DFT results

r2SCAN gives MnCo2Ru in P4/mmm a mean atoms-in-molecules (AIM) charge on Mn of 0.60 e, a mean atoms-in-molecules (AIM) charge on Co of -0.02 e and a mean atoms-in-molecules (AIM) charge on Ru of -0.57 e.
r2SCAN gives Mg3Rh13 in Amm2 a mean atoms-in-molecules (AIM) charge on Mg of 1.58 e and a mean atoms-in-molecules (AIM) charge on Rh of -0.37 e.
r2SCAN gives V8Mo4Cr in C2/m a mean atoms-in-molecules (AIM) charge on V of 0.42 e, a mean atoms-in-molecules (AIM) charge on Mo of -0.78 e and a mean atoms-in-molecules (AIM) charge on Cr of -0.24 e.
r²SCAN+rVV10 predicts that LaMgBi2 in P4/mmm has a mean atoms-in-molecules (AIM) charge on La of 1.35 e, a mean atoms-in-molecules (AIM) charge on Mg of 1.21 e and a mean atoms-in-molecules (AIM) charge on Bi of -1.28 e.
r2SCAN predicts that Co2FeSe4 in Cm has a mean atoms-in-molecules (AIM) charge on Co of 0.61 e, a mean atoms-in-molecules (AIM) charge on Fe of 0.98 e and a mean atoms-in-molecules (AIM) charge on Se of -0.55 e.
r2SCAN predicts that TaGe2 in I4/mmm has a mean atoms-in-molecules (AIM) charge on Ta of 1.01 e and a mean atoms-in-molecules (AIM) charge on Ge of -0.50 e.
r2SCAN gives Sc6NiRu5 in Immm a mean atoms-in-molecules (AIM) charge on Sc of 1.48 e, a mean atoms-in-molecules (AIM) charge on Ni of -1.14 e and a mean atoms-in-molecules (AIM) charge on Ru of -1.55 e.
r2SCAN gives CuNbF6 in P-31c a mean atoms-in-molecules (AIM) charge on Cu of 1.04 e, a mean atoms-in-molecules (AIM) charge on Nb of 3.06 e and a mean atoms-in-molecules (AIM) charge on F of -0.68 e.
r2SCAN gives Ba3Au4Sn4 in Immm a mean atoms-in-molecules (AIM) charge on Ba of 1.33 e, a mean atoms-in-molecules (AIM) charge on Au of -1.02 e and a mean atoms-in-molecules (AIM) charge on Sn of 0.02 e.
r²SCAN+rVV10 gives Bi3O4F in C2/m a mean atoms-in-molecules (AIM) charge on Bi of 1.90 e, a mean atoms-in-molecules (AIM) charge on O of -1.22 e and a mean atoms-in-molecules (AIM) charge on F of -0.83 e.
r2SCAN predicts that Sc3AuCN in P-3m1 has a mean atoms-in-molecules (AIM) charge on Sc of 1.71 e, a mean atoms-in-molecules (AIM) charge on Au of -1.08 e, a mean atoms-in-molecules (AIM) charge on C of -2.09 e and a mean atoms-in-molecules (AIM) charge on N of -1.96 e.
r²SCAN+rVV10 gives Cs2HgZrSe4 in Fddd a mean atoms-in-molecules (AIM) charge on Cs of 0.81 e, a mean atoms-in-molecules (AIM) charge on Hg of 0.25 e, a mean atoms-in-molecules (AIM) charge on Zr of 1.87 e and a mean atoms-in-molecules (AIM) charge on Se of -0.94 e.
r2SCAN gives V5Se4 in C2/m a mean atoms-in-molecules (AIM) charge on V of 0.90 e and a mean atoms-in-molecules (AIM) charge on Se of -1.12 e.
r2SCAN gives La2ZnGa3Al4 in P-4m2 a mean atoms-in-molecules (AIM) charge on La of 1.41 e, a mean atoms-in-molecules (AIM) charge on Zn of -1.05 e, a mean atoms-in-molecules (AIM) charge on Ga of -1.87 e and a mean atoms-in-molecules (AIM) charge on Al of 0.96 e.
r2SCAN gives Zr2Ni3RhSi4 in P-4m2 a mean atoms-in-molecules (AIM) charge on Zr of 1.70 e, a mean atoms-in-molecules (AIM) charge on Ni of -1.08 e, a mean atoms-in-molecules (AIM) charge on Rh of -1.39 e and a mean atoms-in-molecules (AIM) charge on Si of 0.31 e.
r2SCAN predicts that skutterudite Ge3Ir2S3 has a mean atoms-in-molecules (AIM) charge on Ge of 0.82 e, a mean atoms-in-molecules (AIM) charge on Ir of -0.22 e and a mean atoms-in-molecules (AIM) charge on S of -0.67 e.
r2SCAN predicts that Mg6Rh5Au in Cmmm has a mean atoms-in-molecules (AIM) charge on Mg of 1.59 e, a mean atoms-in-molecules (AIM) charge on Rh of -1.59 e and a mean atoms-in-molecules (AIM) charge on Au of -1.58 e.
r2SCAN gives Pd3CuZn2 in P4/mmm a mean atoms-in-molecules (AIM) charge on Pd of -0.40 e, a mean atoms-in-molecules (AIM) charge on Cu of 0.22 e and a mean atoms-in-molecules (AIM) charge on Zn of 0.49 e.
r2SCAN gives Ca3Mg in P4/mmm a mean atoms-in-molecules (AIM) charge on Ca of 0.66 e and a mean atoms-in-molecules (AIM) charge on Mg of -1.99 e.
r²SCAN+rVV10 gives ScOI in C2/m a mean atoms-in-molecules (AIM) charge on Sc of 2.02 e, a mean atoms-in-molecules (AIM) charge on O of -1.36 e and a mean atoms-in-molecules (AIM) charge on I of -0.65 e.
r²SCAN+rVV10 gives Rb2TlIrCl6 in Pmmn a mean atoms-in-molecules (AIM) charge on Rb of 0.89 e, a mean atoms-in-molecules (AIM) charge on Tl of 0.79 e, a mean atoms-in-molecules (AIM) charge on Ir of 1.03 e and a mean atoms-in-molecules (AIM) charge on Cl of -0.60 e.
r2SCAN predicts that Sc4Mg in I4/m has a mean atoms-in-molecules (AIM) charge on Sc of 0.19 e and a mean atoms-in-molecules (AIM) charge on Mg of -0.41 e.
r²SCAN+U predicts that Rb2PuO2Br4 in C2/m has a mean atoms-in-molecules (AIM) charge on Rb of 0.87 e, a mean atoms-in-molecules (AIM) charge on Pu of 2.51 e, a mean atoms-in-molecules (AIM) charge on O of -0.76 e and a mean atoms-in-molecules (AIM) charge on Br of -0.68 e.
r2SCAN predicts that Na2Ho2B2TeO10 in P2_1/c has a mean atoms-in-molecules (AIM) charge on Na of 0.89 e, a mean atoms-in-molecules (AIM) charge on Ho of 2.26 e, a mean atoms-in-molecules (AIM) charge on B of 2.41 e, a mean atoms-in-molecules (AIM) charge on Te of 3.43 e and a mean atoms-in-molecules (AIM) charge on O of -1.46 e.
r2SCAN gives Mn3TiSe6 in R3 a mean atoms-in-molecules (AIM) charge on Mn of 1.20 e, a mean atoms-in-molecules (AIM) charge on Ti of 1.71 e and a mean atoms-in-molecules (AIM) charge on Se of -0.88 e.
r²SCAN+rVV10 predicts that Rb3Ta2BS11 in Cc has a mean atoms-in-molecules (AIM) charge on Rb of 0.84 e, a mean atoms-in-molecules (AIM) charge on Ta of 2.10 e, a mean atoms-in-molecules (AIM) charge on B of 1.72 e and a mean atoms-in-molecules (AIM) charge on S of -0.77 e.
r²SCAN+rVV10 predicts that FrCeZnSe3 in Cmcm has a mean atoms-in-molecules (AIM) charge on Fr of 0.82 e, a mean atoms-in-molecules (AIM) charge on Ce of 1.80 e, a mean atoms-in-molecules (AIM) charge on Zn of 0.72 e and a mean atoms-in-molecules (AIM) charge on Se of -1.11 e.
r2SCAN predicts that Sc6Ir5Al in Immm has a mean atoms-in-molecules (AIM) charge on Sc of 1.61 e, a mean atoms-in-molecules (AIM) charge on Ir of -1.91 e and a mean atoms-in-molecules (AIM) charge on Al of -0.10 e.
r²SCAN+rVV10 predicts that CuC5O2N2H3Br in Pmc2_1 has a mean atoms-in-molecules (AIM) charge on Cu of 1.09 e, a mean atoms-in-molecules (AIM) charge on C of 0.84 e, a mean atoms-in-molecules (AIM) charge on O of -1.20 e, a mean atoms-in-molecules (AIM) charge on N of -1.31 e, a mean atoms-in-molecules (AIM) charge on H of 0.11 e and a mean atoms-in-molecules (AIM) charge on Br of -0.57 e.
r2SCAN gives NdMgSi2 in I41/amd a mean atoms-in-molecules (AIM) charge on Nd of 1.43 e, a mean atoms-in-molecules (AIM) charge on Mg of 1.39 e and a mean atoms-in-molecules (AIM) charge on Si of -1.41 e.
r2SCAN gives Nd3Ni13B2 in P6/mmm a mean atoms-in-molecules (AIM) charge on Nd of 1.51 e, a mean atoms-in-molecules (AIM) charge on Ni of -0.29 e and a mean atoms-in-molecules (AIM) charge on B of -0.35 e.
r²SCAN+rVV10 gives C16H16CdN6O8 in P-1 a mean atoms-in-molecules (AIM) charge on Cd of 1.40 e, a mean atoms-in-molecules (AIM) charge on C of 0.40 e, a mean atoms-in-molecules (AIM) charge on O of -0.75 e, a mean atoms-in-molecules (AIM) charge on N of -0.58 e and a mean atoms-in-molecules (AIM) charge on H of 0.10 e.